{"compound": "Th3RuAl5", "space_group": "P-62m, no. 189", "method": "PBEsol", "unit cell volume [Å³]": 193.3, "number of formula units Z": 1}
{"compound": "RbSnSe2F", "space_group": "P21/m, no. 11", "method": "PBEsol", "unit cell volume (Z = 2) [Å³]": 257.3}
{"compound": "MgTe", "space_group": "R-3m", "method": "HSE06+D3(BJ)", "unit cell volume (hexagonal axes, 12 atoms) [Å³]": 366.4}
{"compound": "WC-type molybdenum monocarbide", "method": "TM", "unit cell volume (2 atoms) [Å³]": 20.57}
{"compound": "CsRbSnBrI5", "space_group": "Imm2, no. 44", "method": "PBEsol", "unit cell volume (Z = 2) [Å³]": 740.7}
{"compound": "Ti6InSn", "space_group": "P-6m2, no. 187", "method": "PBEsol", "unit cell volume (8 atoms) [Å³]": 139.2}
{"compound": "PdPtP", "space_group": "P-62m", "method": "PBEsol", "unit cell volume (9 atoms) [Å³]": 130.2}
{"compound": "CoPt4", "space_group": "R-3m, no. 166", "method": "MEAM (force field)", "unit cell volume (hexagonal axes, 15 atoms) [Å³]": 217.5, "volume per atom [Å³]": 14.50}
{"compound": "IrGe2", "space_group": "I4/mcm, no. 140", "method": "HISS+SOC", "unit cell volume [Å³]": 185.3, "number of formula units Z": 4}
{"compound": "TaIr", "space_group": "P4/mmm", "method": "PBE", "unit cell volume [Å³]": 32.22, "number of atoms in the cell": 2, "volume per atom [Å³]": 16.11}
{"compound": "ScAuC", "space_group": "P63mc", "method": "PET-MAD-S 1.6 (machine-learned potential)", "unit cell volume (6 atoms) [Å³]": 90.61}
{"compound": "Sc3AgZn8", "space_group": "P3m1, no. 156", "method": "vdW-DF2", "unit cell volume (12 atoms) [Å³]": 206.2}